We ran r2SCAN on Ba3Pt4In4 intermetallic (Immm) and found that its free-carrier plasma energy without interband screening is 3.30 eV, its smallest principal Drude plasma energy ħω_p is 2.71 eV, its lowest plasmon excitation energy is 11.68 eV, its solar absorptivity of the opaque material is 48 %, its light transmittance τ_v of a 10 nm layer is 32 % and its width of the hyperbolic frequency range is 0.00 eV.
When Na3Ba7Pd2 intermetallic (Cmmm) is calculated with r2SCAN, the free-carrier plasma energy without interband screening is 2.17 eV, the smallest principal Drude plasma energy ħω_p is 1.87 eV, the lowest plasmon excitation energy is 6.28 eV, the −Re(ε)/Im(ε) at a wavelength of 633 nm is 1.1, the solar absorptivity of the opaque material is 43 % and the light transmittance τ_v of a 10 nm layer is 64 %.
We ran r2SCAN on Heusler ThAu2In and found that its free-carrier plasma energy without interband screening is 6.24 eV, its lowest plasmon excitation energy is 12.84 eV, its −Re(ε)/Im(ε) at a wavelength of 633 nm is 1.2, its solar absorptivity of the opaque material is 33 %, its light transmittance τ_v of a 10 nm layer is 46 % and its average interband contribution to Im(ε) in the 800–2500 nm range is 37.
We ran r2SCAN on Ca4AgAu3 intermetallic (I4/mmm) and found that its free-carrier plasma energy without interband screening is 6.14 eV, its smallest principal Drude plasma energy ħω_p is 6.06 eV, its lowest plasmon excitation energy is 10.61 eV, its −Re(ε)/Im(ε) at a wavelength of 633 nm is 0.44, its solar absorptivity of the opaque material is 30 % and its light transmittance τ_v of a 10 nm layer is 46 %.
When La3MgP2N6 (P-3m1) is calculated with r2SCAN, the free-carrier plasma energy without interband screening is 1.77 eV, the smallest principal Drude plasma energy ħω_p is 0.74 eV, the lowest plasmon excitation energy is 1.47 eV, the above-plasmon transparency window width is 0.90 eV, the solar absorptivity of the opaque material is 74 % and the light transmittance τ_v of a 10 nm layer is 77 %.
When La2IrAu intermetallic (R-3m) is calculated with r2SCAN, the free-carrier plasma energy without interband screening is 3.44 eV, the smallest principal Drude plasma energy ħω_p is 3.30 eV, the lowest plasmon excitation energy is 11.16 eV, the −Re(ε)/Im(ε) at a wavelength of 633 nm is 0.48, the solar absorptivity of the opaque material is 46 % and the light transmittance τ_v of a 10 nm layer is 38 %.
We ran r2SCAN on Rh5Ir4Pt intermetallic (P4/mmm) and found that its free-carrier plasma energy without interband screening is 7.97 eV, its smallest principal Drude plasma energy ħω_p is 6.66 eV, its −Re(ε)/Im(ε) at a wavelength of 633 nm is 0.85, its solar absorptivity of the opaque material is 18 %, its light transmittance τ_v of a 10 nm layer is 9 % and its width of the hyperbolic frequency range is 0.00 eV.
We ran r²SCAN+rVV10 on CaSn2Se4 (Cmcm) and found that its free-carrier plasma energy without interband screening is 1.77 eV, its smallest principal Drude plasma energy ħω_p is 0.91 eV, its lowest plasmon excitation energy is 1.22 eV, its above-plasmon transparency window width is 0.00 eV, its solar absorptivity of the opaque material is 65 % and its light transmittance τ_v of a 10 nm layer is 49 %.
We ran r2SCAN on Sc3Cu2Zn9 (Immm) and found that its free-carrier plasma energy without interband screening is 4.68 eV, its smallest principal Drude plasma energy ħω_p is 4.14 eV, its lowest plasmon excitation energy is 13.14 eV, its −Re(ε)/Im(ε) at a wavelength of 633 nm is 0.92, its solar absorptivity of the opaque material is 33 % and its light transmittance τ_v of a 10 nm layer is 38 %.
We ran r2SCAN on V3Al2N (P4132) and found that its free-carrier plasma energy without interband screening is 1.44 eV, its lowest plasmon excitation energy is 18.47 eV, its solar absorptivity of the opaque material is 44 %, its light transmittance τ_v of a 10 nm layer is 26 % and its average interband contribution to Im(ε) in the 800–2500 nm range is 45.
We ran r2SCAN on ZrRhPtZn (I-4m2) and found that its free-carrier plasma energy without interband screening is 5.08 eV, its smallest principal Drude plasma energy ħω_p is 2.87 eV, its lowest plasmon excitation energy is 14.09 eV, its solar absorptivity of the opaque material is 43 %, its light transmittance τ_v of a 10 nm layer is 20 % and its width of the hyperbolic frequency range is 0.00 eV.
When Y2CuAl intermetallic (P4/mmm) is calculated with r2SCAN, the free-carrier plasma energy without interband screening is 3.82 eV, the smallest principal Drude plasma energy ħω_p is 3.70 eV, the lowest plasmon excitation energy is 12.96 eV, the solar absorptivity of the opaque material is 46 %, the light transmittance τ_v of a 10 nm layer is 24 % and the width of the hyperbolic frequency range is 0.00 eV.
We ran r2SCAN on scandium magnesium platinum silicide (Sc3Mg3PtSi2) (P-62m) and found that its free-carrier plasma energy without interband screening is 2.51 eV, its smallest principal Drude plasma energy ħω_p is 1.76 eV, its lowest plasmon excitation energy is 14.95 eV, its solar absorptivity of the opaque material is 47 %, its light transmittance τ_v of a 10 nm layer is 25 % and its width of the hyperbolic frequency range is 0.01 eV.
We ran r2SCAN on CaLa2Pt intermetallic (Cmcm) and found that its free-carrier plasma energy without interband screening is 2.44 eV, its smallest principal Drude plasma energy ħω_p is 2.28 eV, its lowest plasmon excitation energy is 10.63 eV, its −Re(ε)/Im(ε) at a wavelength of 633 nm is 0.49, its solar absorptivity of the opaque material is 39 % and its light transmittance τ_v of a 10 nm layer is 34 %.
When scandium rhodium palladium boride (Sc2Rh4Pd2B) (I4/mmm) is calculated with r2SCAN, the free-carrier plasma energy without interband screening is 4.29 eV, the smallest principal Drude plasma energy ħω_p is 3.85 eV, the lowest plasmon excitation energy is 9.82 eV, the solar absorptivity of the opaque material is 43 %, the light transmittance τ_v of a 10 nm layer is 15 % and the width of the hyperbolic frequency range is 0.00 eV.
We ran r2SCAN on Sc5PtCu2 intermetallic (I4/mcm) and found that its free-carrier plasma energy without interband screening is 2.18 eV, its smallest principal Drude plasma energy ħω_p is 1.50 eV, its lowest plasmon excitation energy is 12.74 eV, its −Re(ε)/Im(ε) at a wavelength of 633 nm is 0.30, its solar absorptivity of the opaque material is 43 % and its light transmittance τ_v of a 10 nm layer is 36 %.